Calculated properties

Crystal	Space group	Method	Other spins edge below the valence band top [eV]	Other spins edge above the conduction band bottom [eV]
PbNaK2F8	P2/m	r2SCAN	0.06	1.70
Fe4NiCuO8	C2/m	r2SCAN+U	0.13	0.65
CaMnCmTiO6	Pc	r2SCAN+U	0.90	1.35
C30H22Cl4CuN8O4	P-1	r2SCAN+rVV10	0.06	0.46
Na4FeAl3O8	P1	r2SCAN+U	0.38	0.33
TiSrCsF6	Imma	r2SCAN+U	3.89	0.61
C8H8CuN2O6	P21/c	r2SCAN+rVV10	0.12	2.63
ZrSc2F11	Ibam	r2SCAN	0.04	4.75
CuCs2F4	Cmce	r2SCAN+U	0.25	2.30
Rb3TiCl6	C2/c	r2SCAN+U+rVV10	1.67	0.61
NpGdRa2O6	Fm-3m	r2SCAN+U	1.64	0.59
CeTl2P2S7	P2_1/c	r2SCAN+rVV10	1.15	0.39
C4H17MnN3O10S	P-1	r2SCAN+U+rVV10	0.57	0.02
LiGdCr2O8	I-4m2	r2SCAN	0.01	0.08
C12H22CoO6	P-1	r2SCAN+rVV10	0.40	0.28
Bi2CeLi3S6	C2/m	r2SCAN	1.28	0.22